Simulation summary

Mo1 S3 Se1 W1, 2D slab, -2% uniaxial strain in its plane, at right angles to a shortest lattice vector by PET-OMat-S (machine-learned potential) => total energy per atom referenced to zero strain 4.349 meV/atom, σ2D (uniaxial, tensile positive) -2.348 N/m
Ca2 O8 Sn1 Ti2 [C2/m, monoclinic], +3% uniaxial strain along [001] by MACE-MPA-0+D3(BJ) (machine-learned potential) => total energy per atom referenced to zero strain 6.167 meV/atom, applied uniaxial stress (σ > 0 for tension) 5.123 GPa
Cu2 Hf1 [P6/mmm, hexagonal], +2.25% biaxial strain in the (0001) plane, other dimensions held by r2SCAN meta-GGA (remark: doubtful) => total energy per atom referenced to zero strain 16.28 meV/atom
silicon carbide [P3m1, trigonal], -3% uniaxial strain along [11-20] by AM05 => total energy per atom referenced to zero strain 14.34 meV/atom, applied uniaxial stress (σ > 0 for tension) -15.04 GPa
Al3 Rh5 [Cmmm, orthorhombic], +2% biaxial strain in the (010) plane, other dimensions held by CHGNet 0.3.0 (machine-learned potential) => total energy per atom referenced to zero strain 15.57 meV/atom, mean biaxial stress (tension positive) 8.605 GPa
tantalum phosphide [I4_1md, tetragonal], -1.2% uniaxial strain along [001] by DFT (PBEsol) => total energy per atom referenced to zero strain 1.828 meV/atom, applied uniaxial stress (σ > 0 for tension) -2.821 GPa
elpasolite Cs2NaYBr6 [Fm-3m, cubic], +1.6% biaxial strain in the (001) plane, other dimensions held by DFT (PBEsol) => total energy per atom referenced to zero strain 2.090 meV/atom, mean biaxial stress (tension positive) 0.632 GPa
Ge1 Mg2 O6 Si1 [Cc, monoclinic], +1.2% uniaxial strain along [001] by DFT (PBEsol) => total energy per atom referenced to zero strain 0.849 meV/atom, applied uniaxial stress (σ > 0 for tension) 2.384 GPa
Al4 Ca1 Mg4 N8 Sr1 [P1, triclinic], +0.75% biaxial strain in the (001) plane by r2SCAN meta-GGA => total energy per atom referenced to zero strain 1.096 meV/atom, mean biaxial stress (tension positive) 2.093 GPa
UCo3 [R-3m], +1.5% biaxial strain in the (0001) plane by CHGNet 0.3.0 (machine-learned potential) => total energy per atom referenced to zero strain 3.685 meV/atom, mean biaxial stress (tension positive) 2.926 GPa
Al1 N3 Sc2 [P-3m1, trigonal], +2.4% biaxial strain in the (0001) plane by PET-OMat-S (machine-learned potential) => total energy per atom referenced to zero strain 17.59 meV/atom, mean biaxial stress (tension positive) 10.82 GPa
Ca3 Hf1 O8 Sr3 [C2/m, monoclinic], -2% uniaxial strain along [001] by DFT (PBEsol) => total energy per atom referenced to zero strain 3.262 meV/atom, applied uniaxial stress (σ > 0 for tension) -3.191 GPa
B2 IrAl, +0.75% uniaxial strain along [001] by OFR2 => total energy per atom referenced to zero strain 0.656 meV/atom, applied uniaxial stress (σ > 0 for tension) 1.653 GPa
O6 Sn1 Ta2 [C2/c, monoclinic], +2% uniaxial strain along [010], other dimensions held by PET-OMAD-S+D3(BJ) (machine-learned potential) => total energy per atom referenced to zero strain 3.279 meV/atom, applied uniaxial stress (σ > 0 for tension) 4.101 GPa
Ag1 Cu1 Hg1 S4 Sn1 [I-4, tetragonal], +1.5% biaxial strain in the (100) plane by MACE-MPA-0 (machine-learned potential) => total energy per atom referenced to zero strain 1.292 meV/atom, mean biaxial stress (tension positive) 0.587 GPa
chalcopyrite zinc silicon phosphide [I-42d, tetragonal], +1.6% biaxial strain in the (001) plane by PET-OMat-S+D3(BJ) (machine-learned potential) => total energy per atom referenced to zero strain 4.227 meV/atom, mean biaxial stress (tension positive) 2.174 GPa